Within GGA-PBEsol, NNbTa (P31m, trigonal) is found to have a unit cell volume of 118.3 Å³, a number of atoms in the cell of 9 and a volume per atom of 13.15 Å³.

Al₄CoNiRu₂ (Cmmm, orthorhombic) was studied in r²SCAN, where its unit cell volume equals 199.4 Å³, its number of formula units Z equals 2 and its volume per atom equals 12.46 Å³.

BaCuDyTe₃ (Cmcm, orthorhombic) was studied in r2SCAN+rVV10, where its unit cell volume equals 737.3 Å³, its number of formula units Z equals 4 and its volume per atom equals 30.72 Å³.

PdTe2 (Pa-3) was studied in PET-OMat-S (machine-learned potential), where its unit cell volume equals 299.2 Å³, its number of atoms in the cell equals 12 and its volume per atom equals 24.94 Å³.